Cs2Te4O9 (I-42d) was studied in r²SCAN shifted to the HSE06 gap, where its photon energy at which the direct absorption coefficient reaches 1 μm⁻¹ equals 4.00 eV, its calculated energy difference ΔE (absorption onset minus band gap) equals 0.19 eV, its photon energy at which the direct absorption coefficient reaches 10 μm⁻¹ equals 4.21 eV, its coefficient of direct absorption for 589 nm light equals 0.00 per μm and its ideal solar cell efficiency η (thickness L = 0.5 μm, direct absorption) equals 0.1 %.
monoclinic SeTe2Y3 (C2/m) was studied in r²SCAN+rVV10, where its ratio of absorption cross-section to particle volume for a small sphere suspended in water at wavelengths of 400 to 700 nm equals 31 μm²/μm³ and its ratio of absorption cross-section to particle volume for a small sphere suspended in water at wavelengths of 700 to 1350 nm equals 8.7 μm²/μm³.